| compound | symmetry | method | volume of the conventional unit cell (hexagonal axes) [Å³] | number of formula units Z |
|---|---|---|---|---|
| rhombohedral Sn$_2$InN | R3m | SG4 | 241.3 | 3 |